Simulation summary

With HSE06, we obtain for Cs3NaAg2F9 (space group P-3m1) a max. abs. magnetic moment per Ag atom (within atomic spheres) of 0.76 μB and a max. abs. magnetic moment per F atom (within atomic spheres) of 0.21 μB.
Calculations on a neutral iron vacancy in γ′-Fe3PtN (Fe-rich) with r2SCAN yield an unrelaxed defect formation energy of 1.24 eV and a change in total magnetic moment of -1.8 μB.
Calculations on RhSi deposited on Si (111), with interfacial Ir with r2SCAN with HSE06 band edges (remark: this method failed its lab check) yield an n-SBH of 0.59 eV and a p-SBH of 0.53 eV.
Calculations on SrYb2(PO4)2·2H2O (space group C2/m) with HSE06 yield a computed band gap of 1.74 eV.
With r2SCAN, we obtain for Sr3HfRuO7 (space group I4mm) a Ru quadrupolar coupling magnitude of 89.9 MHz and a highest NQR transition frequency for Ru of 27.0 MHz.
With r2SCAN+rVV10, we obtain for α-germanium selenide a number of 4s electrons per germanium atom in filled states of 1.8, a centroid of the occupied Ge 4s PDOS (E_VBM = 0) of -6.93 eV, a number of 4p electrons per germanium atom in filled states of 2.0, a number of 4p electrons per selenium atom in filled states of 4.3 and a centroid of the occupied Se 4p PDOS (E_VBM = 0) of -3.16 eV.
Calculations on Mn3Rh4Zn (space group Pmmm) with r2SCAN yield a stiffness matrix element C44 of 61.9 GPa, a stiffness matrix element C55 of 107 GPa and a stiffness matrix element C66 of 105 GPa.
With r2SCAN, we obtain for Ir2Al5 (space group P63/mmc) a ⟨ε2^inter⟩ (800–2500 nm) of 28.